Calculations on SrAuIn6 (P4/mmm) with r2SCAN meta-GGA yield a plasma frequency ω_p of 5.06 eV, a v_F,rms of 9.71 ×10⁵ m/s, a ρ_0λ product of 19.4 ×10⁻¹⁶ Ω m², a lowest plasma frequency ω_p of 3.96 eV, a maximum Drude plasma frequency of 5.53 eV and an electrical resistivity times electron mean free path (ρ·λ) for transport along the best axis of 16.6 ×10⁻¹⁶ Ω m².
With r2SCAN meta-GGA, we obtain for BaIr2Cu (R3m) a plasma frequency ω_p of 4.35 eV, a v_F,rms of 5.82 ×10⁵ m/s, a ρ_0λ product of 18.1 ×10⁻¹⁶ Ω m², a lowest plasma frequency ω_p of 1.42 eV, a maximum Drude plasma frequency of 5.23 eV and an electrical resistivity times electron mean free path (ρ·λ) for transport along the best axis of 12.5 ×10⁻¹⁶ Ω m².
Calculations on BaIr3Sn2 (P6/mmm) with r2SCAN meta-GGA yield a plasma frequency ω_p of 4.50 eV, a v_F,rms of 7.33 ×10⁵ m/s, a ρ_0λ product of 19.7 ×10⁻¹⁶ Ω m², a lowest plasma frequency ω_p of 2.62 eV, a maximum Drude plasma frequency of 6.86 eV and an electrical resistivity times electron mean free path (ρ·λ) for transport along the best axis of 9.77 ×10⁻¹⁶ Ω m².
With r2SCAN meta-GGA, we obtain for BaInSn (P3m1) a plasma frequency ω_p of 3.17 eV, a v_F,rms of 5.73 ×10⁵ m/s, a ρ_0λ product of 28.7 ×10⁻¹⁶ Ω m², a lowest plasma frequency ω_p of 3.14 eV, a maximum Drude plasma frequency of 3.21 eV and an electrical resistivity times electron mean free path (ρ·λ) for transport along the best axis of 27.7 ×10⁻¹⁶ Ω m².
Calculations on La2Ag15In2 (R-3m) with r2SCAN meta-GGA yield a plasma frequency ω_p of 3.91 eV, a v_F,rms of 4.78 ×10⁵ m/s, a ρ_0λ product of 16.7 ×10⁻¹⁶ Ω m², a lowest plasma frequency ω_p of 3.79 eV, a maximum Drude plasma frequency of 4.13 eV and an electrical resistivity times electron mean free path (ρ·λ) for transport along the best axis of 15.6 ×10⁻¹⁶ Ω m².
Calculations on FeRuIr (Imm2) with r2SCAN meta-GGA yield a plasma frequency ω_p of 3.48 eV, a v_F,rms of 2.50 ×10⁵ m/s, a ρ_0λ product of 11.4 ×10⁻¹⁶ Ω m², a lowest plasma frequency ω_p of 2.96 eV, a maximum Drude plasma frequency of 3.99 eV and an electrical resistivity times electron mean free path (ρ·λ) for transport along the best axis of 8.62 ×10⁻¹⁶ Ω m².
With r2SCAN meta-GGA, we obtain for Ca3Pd8Ag (R3m) a plasma frequency ω_p of 3.56 eV, a v_F,rms of 3.99 ×10⁵ m/s, a ρ_0λ product of 16.5 ×10⁻¹⁶ Ω m², a lowest plasma frequency ω_p of 3.21 eV, a maximum Drude plasma frequency of 3.72 eV and an electrical resistivity times electron mean free path (ρ·λ) for transport along the best axis of 15.5 ×10⁻¹⁶ Ω m².
Calculations on Ba2GaSn2 (C2/m) with r2SCAN meta-GGA yield a plasma frequency ω_p of 1.53 eV, a v_F,rms of 3.03 ×10⁵ m/s, a ρ_0λ product of 69.4 ×10⁻¹⁶ Ω m², a lowest plasma frequency ω_p of 1.15 eV, a maximum Drude plasma frequency of 1.94 eV and an electrical resistivity times electron mean free path (ρ·λ) for transport along the best axis of 48.2 ×10⁻¹⁶ Ω m².